DFT results

trigonal Cs3TlCo2F8 (cesium thallium cobalt fluoride) in P-3m1
functional: r²SCAN+U
net magnetic moment: 0.0 μB per atom

orthorhombic Te2S4 in Cmc21
functional: rev-vdW-DF2
net magnetic moment: 0.0 μB per atom

tetragonal BaCaMnCoO5 in I4/mmm, uniaxial [001] strain of +2%, laterally clamped
functional: DFT (PBEsol)
net magnetic moment: 0.5 μB per atom

tetragonal Co2MnSi (cobalt manganese silicide) in P4/mmm
functional: r2SCAN meta-GGA
net magnetic moment: 1.2 μB per atom
experiment: Co2MnSi (L2_1, Fm-3m): saturation moment per atom 1.24 μB

monoclinic LiRuO3 (lithium ruthenium oxide) in P21/c
functional: r²SCAN0
remark: doubtful
net magnetic moment: 0.2 μB per atom

cubic GdCu3Mn4O12 (gadolinium copper manganese oxide) in Im-3
functional: r²SCAN+U
net magnetic moment: 0.1 μB per atom

orthorhombic intermetallic Zr2Co2Cu in Immm
functional: r2SCAN meta-GGA
net magnetic moment: 0.0 μB per atom

cubic intermetallic LuMnRh2 in Fm-3m
functional: r2SCAN meta-GGA
net magnetic moment: 1.2 μB per atom